First-principles data

compound & space group & method & result \\
\hline
Ta3V & Cmcm & r²SCAN & shortest Ta–V bond length 2.79 Å; nearest-neighbour spacing d(Ta–Ta) 2.80 Å \\
GaZn$_2$Rh & P2$_1$/m & r²SCAN & nearest-neighbour spacing d(Zn–Zn) 2.42 Å; shortest Rh–Ga bond length 2.54 Å \\
Mg$_3$Cs$_2$H$_8$ & C2/m & r²SCAN & shortest Mg–H bond length 1.92 Å; shortest Cs–H bond length 2.81 Å \\
ZnPd$_{15}$Fe$_4$ & P4/mmm & r²SCAN & shortest Fe–Pd bond length 2.68 Å; nearest-neighbour spacing d(Pd–Pd) 2.72 Å; shortest Pd–Zn bond length 2.73 Å \\
Cr$_2$P$_2$O$_7$ & C2/m & r2SCAN+U & shortest P–O bond length 1.51 Å; shortest Cr–O bond length 2.01 Å \\
PbBaBr$_4$ & P4/mmm & r2SCAN+rVV10 & shortest Pb–Br bond length 3.20 Å; shortest Ba–Br bond length 3.29 Å \\
Au$_2$CaSr & P4/mmm & r²SCAN & shortest Ca–Au bond length 3.11 Å; shortest Sr–Au bond length 3.32 Å \\
UCuSr$_2$S$_5$ & Cmc2$_1$ & r²SCAN & shortest Cu–S bond length 2.27 Å; shortest U–S bond length 2.53 Å; shortest Sr–S bond length 2.89 Å \\